First-principles data

| Formula | Space group | Functional | Result |
|---|---|---|---|
| Li₂CuP₂O₇ | C2/c | r2SCAN | elastic constant C46 15.2 GPa |
| WIrP | Pnma | r2SCAN | elastic constant C44 128 GPa; elastic constant C55 123 GPa; elastic constant C66 184 GPa |
| TiNiZnIn | F-43m | r2SCAN | elastic constant C11 159 GPa; elastic constant C12 122 GPa; elastic constant C44 71.1 GPa |
| La2MoN3 | Immm | r2SCAN | elastic constant C11 184 GPa; elastic constant C12 77.6 GPa; elastic constant C13 99.0 GPa; elastic constant C22 370 GPa; elastic constant C23 122 GPa; elastic constant C33 310 GPa |
| Ir₃Zn₇ | C2/m | r2SCAN | elastic constant C11 270 GPa; elastic constant C12 142 GPa; elastic constant C13 106 GPa; elastic constant C22 237 GPa; elastic constant C23 140 GPa; elastic constant C33 293 GPa |
| Mg₂Ir₂Al | P4/mbm | r2SCAN | elastic constant C11 240 GPa; elastic constant C12 162 GPa; elastic constant C13 55.8 GPa; elastic constant C33 188 GPa; elastic constant C44 47.7 GPa; elastic constant C66 101 GPa |
| ZrTi₃As₄ | P3m1 | r2SCAN | elastic constant C11 196 GPa; elastic constant C12 79.7 GPa; elastic constant C13 93.2 GPa; elastic constant C33 217 GPa; elastic constant C44 117 GPa; elastic constant C14 -3.1 GPa |
| La₃ZnGa₃Ge₂ | P-62m | r2SCAN | elastic constant C11 85.4 GPa; elastic constant C12 65.4 GPa; elastic constant C13 48.1 GPa; elastic constant C33 127 GPa; elastic constant C44 50.8 GPa |
| Mn2SnO4 | Imma | r²SCAN+U | elastic constant C11 196 GPa; elastic constant C12 85.1 GPa; elastic constant C13 121 GPa; elastic constant C22 264 GPa; elastic constant C23 118 GPa; elastic constant C33 192 GPa |
| La₃SiSb | Cmmm | r²SCAN+rVV10 | elastic constant C11 120 GPa; elastic constant C12 33.1 GPa; elastic constant C13 39.1 GPa; elastic constant C22 101 GPa; elastic constant C23 30.7 GPa; elastic constant C33 92.2 GPa |
| K2Sn(NH2)6 | R-3 | r2SCAN | elastic constant C11 17.8 GPa; elastic constant C12 6.8 GPa; elastic constant C13 11.7 GPa; elastic constant C33 44.5 GPa; elastic constant C44 9.0 GPa; elastic constant C14 2.2 GPa |
| C₂₆H₂₂N₂O₁₀S₂ | P-1 | r²SCAN+rVV10 | elastic constant C11 18.4 GPa; elastic constant C12 11.2 GPa; elastic constant C13 16.6 GPa; elastic constant C22 42.8 GPa; elastic constant C23 18.0 GPa; elastic constant C33 37.7 GPa |
| La₂RhIrGe₂ | Pmc2₁ | r2SCAN | elastic constant C44 28.1 GPa; elastic constant C55 41.6 GPa; elastic constant C66 46.3 GPa |
| Y₂CoRhB₂N₂ | P-4m2 | r2SCAN | elastic constant C11 308 GPa; elastic constant C12 147 GPa; elastic constant C13 143 GPa; elastic constant C33 375 GPa; elastic constant C44 110 GPa; elastic constant C66 141 GPa |
| tetragonal Lu₂Ge₂O₇ | - | r2SCAN | elastic constant C11 286 GPa; elastic constant C12 93.7 GPa; elastic constant C13 90.7 GPa; elastic constant C33 296 GPa; elastic constant C44 51.1 GPa; elastic constant C66 60.5 GPa |
| C6H15NO2 | P-1 | r²SCAN+rVV10 | elastic constant C24 0.5 GPa; elastic constant C25 0.0 GPa; elastic constant C26 -0.6 GPa; elastic constant C34 3.5 GPa; elastic constant C35 -1.4 GPa; elastic constant C36 -1.2 GPa |
| CuScS₂ | P2/m | r2SCAN | elastic constant C11 150 GPa; elastic constant C12 53.4 GPa; elastic constant C13 41.4 GPa; elastic constant C22 165 GPa; elastic constant C23 44.5 GPa; elastic constant C33 141 GPa |
| RbAg2IBr2 | P21/m | r²SCAN+rVV10 | elastic constant C44 5.9 GPa; elastic constant C55 6.3 GPa; elastic constant C66 7.2 GPa; elastic constant C15 1.6 GPa; elastic constant C25 0.5 GPa; elastic constant C35 0.3 GPa |
| BaMg₄Sn₃ | P4/mmm | r2SCAN | elastic constant C11 90.2 GPa; elastic constant C12 13.6 GPa; elastic constant C13 26.0 GPa; elastic constant C33 77.1 GPa; elastic constant C44 36.3 GPa; elastic constant C66 26.9 GPa |
| Pd(BF₄)F | C2/c | r²SCAN+rVV10 | elastic constant C46 -7.9 GPa |
| Y2MgCrO6 | P-1 | r²SCAN+U | elastic constant C45 7.1 GPa; elastic constant C46 -6.2 GPa; elastic constant C56 2.3 GPa |
| Pd₆SnBi₂ | I4mm | r2SCAN | elastic constant C11 139 GPa; elastic constant C12 97.1 GPa; elastic constant C13 84.2 GPa; elastic constant C33 123 GPa; elastic constant C44 28.9 GPa; elastic constant C66 54.2 GPa |
| V4Mo2Al3 | C2/m | r2SCAN | elastic constant C46 6.7 GPa |
| Ca4NF5 | Immm | r2SCAN | elastic constant C44 24.1 GPa; elastic constant C55 49.3 GPa; elastic constant C66 45.1 GPa |